Simulation summary

When ZnIn2SnP4 (I-42m) (temperature: 300) is calculated with Boltzmann equation in PET-MAD, on a structure that the potential relaxed and DFT didn't, the relative coherence contribution to the lattice thermal conductivity at 300 K (BTE, machine-learned potential) is 0.14 %, the τ_4ph⁻¹/τ_tot⁻¹ for heat-carrying phonons at T = 300 K (machine-learned potential, Boltzmann equation) is 18.9 %, the κ-weighted median phonon MFP (MLIP, BTE, 300 K) is 389.1 nm, the lattice contribution to the a-axis thermal conductivity at 300 K (MLFF + BTE) is 37.95 W/(m K), the b-axis lattice thermal conductivity at 300 K (machine-learned interatomic potential, phonon BTE) is 37.95 W/(m K) and the κph ∥ c (300 K, BTE, ML potential) is 37.90 W/(m K). We ran Boltzmann equation in PET-MAD, on a structure that the potential relaxed and DFT didn't on Ba4ZrSbN3 (P2_1/c) (temperature: 300) and found that its relative coherence contribution to the lattice thermal conductivity at 300 K (BTE, machine-learned potential) is 31.66 %, its τ_4ph⁻¹/τ_tot⁻¹ for heat-carrying phonons at T = 300 K (machine-learned potential, Boltzmann equation) is 8.9 %, its κ-weighted median phonon MFP (MLIP, BTE, 300 K) is 19.5 nm, its lattice contribution to the a-axis thermal conductivity at 300 K (MLFF + BTE) is 0.67 W/(m K), its b-axis lattice thermal conductivity at 300 K (machine-learned interatomic potential, phonon BTE) is 0.70 W/(m K) and its κph ∥ c (300 K, BTE, ML potential) is 0.92 W/(m K).